{"compound": "CaSnF4", "space_group": "P4/mmm", "method": "r2SCAN shifted to the HSE06 gap", "refractive index at long wavelengths": 1.73, "electronic permittivity": 2.98, "refractive index at 589 nm": 1.76, "birefringence at long wavelengths": 0.013, "birefringence at 589 nm": 0.021, "Abbe number": 28}
{"compound": "PbGa2UBr8", "space_group": "P2/m", "method": "r2SCAN+U shifted to the HSE06 gap", "refractive index at long wavelengths": 2.04, "electronic permittivity": 4.17, "refractive index at 589 nm": 2.21, "birefringence at long wavelengths": 0.174, "birefringence at 589 nm": 0.320, "onset of direct absorption at 1 per μm [eV]": 2.23}
{"compound": "Rb3ThU2O9", "space_group": "P3m1", "method": "r2SCAN+U shifted to the HSE06 gap", "refractive index at long wavelengths": 1.99, "electronic permittivity": 3.95, "refractive index at 589 nm": 2.04, "birefringence at long wavelengths": 0.002, "birefringence at 589 nm": 0.002, "Abbe number": 27}
{"compound": "La9InGe3S21", "space_group": "R3", "method": "r2SCAN shifted to the HSE06 gap", "refractive index at long wavelengths": 2.52, "electronic permittivity": 6.33, "refractive index at 589 nm": 2.67, "birefringence at long wavelengths": 0.007, "birefringence at 589 nm": 0.009, "Abbe number": 13}
{"compound": "Cu2GeS3", "space_group": "Cmc21", "method": "r2SCAN shifted to the HSE06 gap", "refractive index at long wavelengths": 2.96, "electronic permittivity": 8.73, "refractive index at 589 nm": 3.53, "birefringence at long wavelengths": 0.133, "birefringence at 589 nm": 0.217, "onset of direct absorption at 1 per μm [eV]": 1.52}
{"compound": "BaCu4VO(PO4)4", "space_group": "P4212", "method": "r2SCAN+U shifted to the HSE06 gap", "refractive index at long wavelengths": 1.81, "electronic permittivity": 3.27, "refractive index at 589 nm": 1.86, "birefringence at long wavelengths": 0.009, "birefringence at 589 nm": 0.005, "Abbe number": 18}
{"compound": "C14H10O2N2Br2", "space_group": "P-1", "method": "r2SCAN+rVV10 shifted to the HSE06 gap", "refractive index at long wavelengths": 1.99, "electronic permittivity": 3.97, "refractive index at 589 nm": 2.19, "birefringence at long wavelengths": 0.864, "birefringence at 589 nm": 1.229, "onset of direct absorption at 1 per μm [eV]": 2.79}
{"compound": "NaGaMo2O8", "space_group": "C2/c", "method": "r2SCAN shifted to the HSE06 gap", "refractive index at long wavelengths": 1.92, "electronic permittivity": 3.68, "refractive index at 589 nm": 1.96, "birefringence at long wavelengths": 0.034, "birefringence at 589 nm": 0.036, "Abbe number": 30}
{"compound": "KMnCl3", "space_group": "Pnma", "method": "r2SCAN+U shifted to the HSE06 gap", "refractive index at long wavelengths": 1.73, "electronic permittivity": 2.98, "refractive index at 589 nm": 1.75, "birefringence at long wavelengths": 0.003, "birefringence at 589 nm": 0.003, "Abbe number": 39}
{"compound": "NiF3", "space_group": "C2", "method": "r2SCAN+U shifted to the HSE06 gap", "refractive index at long wavelengths": 2.08, "electronic permittivity": 4.33, "refractive index at 589 nm": 2.68, "birefringence at long wavelengths": 0.333, "birefringence at 589 nm": 1.174, "onset of direct absorption at 1 per μm [eV]": 2.11}
{"compound": "Ag2PdPt3S8", "space_group": "P2/m", "method": "r2SCAN shifted to the HSE06 gap", "refractive index at long wavelengths": 3.87, "electronic permittivity": 15.0, "refractive index at 589 nm": 3.98, "birefringence at long wavelengths": 0.487, "birefringence at 589 nm": 0.761, "onset of direct absorption at 1 per μm [eV]": 1.12}
{"compound": "CaLaF5", "space_group": "C2/c", "method": "r2SCAN shifted to the HSE06 gap", "refractive index at long wavelengths": 1.54, "electronic permittivity": 2.39, "refractive index at 589 nm": 1.55, "birefringence at long wavelengths": 0.034, "birefringence at 589 nm": 0.035, "Abbe number": 90}
{"compound": "CoAuF5", "space_group": "C2/c", "method": "r2SCAN+U shifted to the HSE06 gap", "refractive index at long wavelengths": 1.85, "electronic permittivity": 3.44, "refractive index at 589 nm": 2.31, "birefringence at long wavelengths": 0.456, "birefringence at 589 nm": 1.007, "onset of direct absorption at 1 per μm [eV]": 2.13}
{"compound": "Li2CeI6", "space_group": "P-31m", "method": "r2SCAN+rVV10 shifted to the HSE06 gap", "refractive index at long wavelengths": 2.23, "electronic permittivity": 4.99, "refractive index at 589 nm": 2.90, "birefringence at long wavelengths": 0.054, "birefringence at 589 nm": 0.150, "onset of direct absorption at 1 per μm [eV]": 2.08}
{"compound": "CaMg2WO6", "space_group": "R3", "method": "r2SCAN shifted to the HSE06 gap", "refractive index at long wavelengths": 1.97, "electronic permittivity": 3.88, "refractive index at 589 nm": 2.02, "birefringence at long wavelengths": 0.027, "birefringence at 589 nm": 0.029, "Abbe number": 29}
{"compound": "Na2AgNbS4", "space_group": "I-42m", "method": "r2SCAN shifted to the HSE06 gap", "refractive index at long wavelengths": 2.51, "electronic permittivity": 6.28, "refractive index at 589 nm": 2.79, "birefringence at long wavelengths": 0.141, "birefringence at 589 nm": 0.089, "onset of direct absorption at 1 per μm [eV]": 2.44}
{"compound": "KVO2(SO4)·3H2O", "space_group": "P21", "method": "r2SCAN shifted to the HSE06 gap", "refractive index at long wavelengths": 1.67, "electronic permittivity": 2.79, "refractive index at 589 nm": 1.70, "birefringence at long wavelengths": 0.116, "birefringence at 589 nm": 0.125, "Abbe number": 35}
{"compound": "RbTlSe3", "space_group": "Cmc21", "method": "r2SCAN+rVV10 shifted to the HSE06 gap", "refractive index at long wavelengths": 2.76, "electronic permittivity": 7.61, "refractive index at 589 nm": 3.14, "birefringence at long wavelengths": 0.644, "birefringence at 589 nm": 0.808, "onset of direct absorption at 1 per μm [eV]": 1.38}
{"compound": "RbInBr2", "space_group": "P4/mmm", "method": "r2SCAN+rVV10 shifted to the HSE06 gap", "refractive index at long wavelengths": 2.04, "electronic permittivity": 4.16, "refractive index at 589 nm": 2.22, "birefringence at long wavelengths": 0.012, "birefringence at 589 nm": 0.015, "onset of direct absorption at 1 per μm [eV]": 2.34}
{"compound": "TlTcCl4", "space_group": "P-1", "method": "r2SCAN+rVV10 shifted to the HSE06 gap", "refractive index at long wavelengths": 2.23, "electronic permittivity": 4.95, "refractive index at 589 nm": 2.43, "birefringence at long wavelengths": 0.156, "birefringence at 589 nm": 0.279, "onset of direct absorption at 1 per μm [eV]": 2.39}
{"compound": "Na4NiTeO6", "space_group": "P-1", "method": "r2SCAN+U shifted to the HSE06 gap", "refractive index at long wavelengths": 1.76, "electronic permittivity": 3.10, "refractive index at 589 nm": 1.79, "birefringence at long wavelengths": 0.051, "birefringence at 589 nm": 0.057, "Abbe number": 37}
{"compound": "La2(SO4)3", "space_group": "C2/c", "method": "r2SCAN shifted to the HSE06 gap", "refractive index at long wavelengths": 1.61, "electronic permittivity": 2.60, "refractive index at 589 nm": 1.62, "birefringence at long wavelengths": 0.024, "birefringence at 589 nm": 0.025, "Abbe number": 78}
{"compound": "Cs2TlMg2Br7", "space_group": "I4/mmm", "method": "r2SCAN+rVV10 shifted to the HSE06 gap", "refractive index at long wavelengths": 1.85, "electronic permittivity": 3.42, "refractive index at 589 nm": 1.89, "birefringence at long wavelengths": 0.001, "birefringence at 589 nm": 0.001, "Abbe number": 28}
{"compound": "Sr2AgSbO6", "space_group": "P21/c", "method": "r2SCAN shifted to the HSE06 gap", "refractive index at long wavelengths": 2.28, "electronic permittivity": 5.18, "refractive index at 589 nm": 2.56, "birefringence at long wavelengths": 0.651, "birefringence at 589 nm": 1.040, "onset of direct absorption at 1 per μm [eV]": 2.65}
{"compound": "PaOSeI", "space_group": "R3m", "method": "r2SCAN+rVV10 shifted to the HSE06 gap", "refractive index at long wavelengths": 2.94, "electronic permittivity": 8.63, "refractive index at 589 nm": 3.68, "birefringence at long wavelengths": 0.159, "birefringence at 589 nm": 0.089, "onset of direct absorption at 1 per μm [eV]": 1.75}
{"compound": "Sr2ScTaO6", "space_group": "C2/m", "method": "r2SCAN shifted to the HSE06 gap", "refractive index at long wavelengths": 2.00, "electronic permittivity": 4.01, "refractive index at 589 nm": 2.04, "birefringence at long wavelengths": 0.015, "birefringence at 589 nm": 0.016, "Abbe number": 36}
{"compound": "C10H10N4OS", "space_group": "P-1", "method": "r2SCAN+rVV10 shifted to the HSE06 gap", "refractive index at long wavelengths": 1.91, "electronic permittivity": 3.65, "refractive index at 589 nm": 2.02, "birefringence at long wavelengths": 0.643, "birefringence at 589 nm": 0.807, "Abbe number": 9.5}
{"compound": "BaBeS2", "space_group": "Ama2", "method": "r2SCAN shifted to the HSE06 gap", "refractive index at long wavelengths": 2.14, "electronic permittivity": 4.59, "refractive index at 589 nm": 2.22, "birefringence at long wavelengths": 0.052, "birefringence at 589 nm": 0.058, "Abbe number": 20}
{"compound": "ordered NaIn0.5Al0.5F3", "space_group": "R3", "method": "r2SCAN shifted to the HSE06 gap", "refractive index at long wavelengths": 1.56, "electronic permittivity": 2.43, "refractive index at 589 nm": 1.59, "birefringence at long wavelengths": 0.011, "birefringence at 589 nm": 0.020, "Abbe number": 24}
{"compound": "HgUO4", "space_group": "Cmmm", "method": "r2SCAN+rVV10 shifted to the HSE06 gap", "refractive index at long wavelengths": 2.12, "electronic permittivity": 4.50, "refractive index at 589 nm": 2.18, "birefringence at long wavelengths": 0.109, "birefringence at 589 nm": 0.101, "Abbe number": 24}
{"compound": "ordered AcGa0.5Al0.5O3", "space_group": "Fm-3m", "method": "r2SCAN shifted to the HSE06 gap", "refractive index at long wavelengths": 2.01, "electronic permittivity": 4.04, "refractive index at 589 nm": 2.04, "Abbe number": 55, "onset of direct absorption at 1 per μm [eV]": 6.10, "computed onset above band gap [eV]": 0.55}
{"compound": "CaZrCl6", "space_group": "C2/m", "method": "r2SCAN+rVV10 shifted to the HSE06 gap", "refractive index at long wavelengths": 1.83, "electronic permittivity": 3.35, "refractive index at 589 nm": 1.88, "birefringence at long wavelengths": 0.036, "birefringence at 589 nm": 0.041, "Abbe number": 26}